| Compound | Space group | Method | Result |
|---|---|---|---|
| orthorhombic La₂YMg | Pmmm | DFT (r2SCAN) | conventional cell volume 133.2 Å³; number of atoms in the cell 4; volume per atom 33.29 Å³ |
| LaLuN2 | R-3m | hybrid DFT (HSE06) | conventional cell volume (hexagonal axes, 12 atoms) 190.3 Å³ |
| Zr3Te2Se | R32 | vdW-DF3-opt2 | conventional cell volume (hexagonal axes) 405.9 Å³; number of formula units Z 3 |
| monoclinic Ca₂SiO₄ | C2/c | DFT (r2SCAN) | conventional cell volume (56 atoms) 714.6 Å³ |
| orthorhombic In₆PAs₅ | C222 | DFT (r2SCAN) | conventional cell volume 672.4 Å³; number of formula units Z 2 |
| rock-salt CaSe | Fm-3m | MS2 | conventional cell volume 209.3 Å³; number of formula units Z 4; volume per atom 26.16 Å³ |
| trigonal Rh₂CuAl₉ | P-3m1 | DFT (r2SCAN) | conventional cell volume (Z = 1) 172.8 Å³ |
| rhombohedral In₂NAs | R3m | DFT (r2SCAN) | conventional cell volume (hexagonal axes, Z = 3) 258.0 Å³ |
| monoclinic ordered Zr₀.₂₅Ti₀.₇₅Si₀.₇₅Ge₀.₂₅ | Pm | PET-MAD-S 1.6 (machine-learned potential) | conventional cell volume (8 atoms) 126.9 Å³; volume per atom 15.86 Å³ |
| monoclinic Nb₂S₃ | P2₁/m | DFT (r2SCAN) | conventional cell volume (10 atoms) 182.0 Å³ |
| Zn5S3Se2 | R-3m | WC | conventional cell volume (hexagonal axes) 501.9 Å³; number of formula units Z 3 |
| Y3GaN2 | P63/mmc | DFT (r2SCAN) | conventional cell volume 216.5 Å³; number of formula units Z 2; volume per atom 18.04 Å³ |
| tetragonal Ga₂Se₂Te | I4₁md | DFT (r2SCAN) | conventional cell volume (20 atoms) 582.7 Å³ |
| trigonal ordered GaTe₀.₇₅Se₀.₂₅ | P3m1 | PET-MAD-S 1.6+D3(BJ) (machine-learned potential) | conventional cell volume (8 atoms) 229.9 Å³ |
| HfTa2C3 | I4/mmm | PET-OMAD-S (machine-learned potential) | conventional cell volume (Z = 2) 135.7 Å³; volume per atom 11.31 Å³ |
| rhombohedral Sr₄RhAg₃ | R-3m | r2SCAN-L | conventional cell volume (hexagonal axes, Z = 3) 678.8 Å³; volume per atom 28.28 Å³ |